monoclinic Fe2SnBr8 (space group C2/m) by r2SCAN+U+rVV10 => band centre from the valence band top (filled shells, Br 4p) -2.20 eV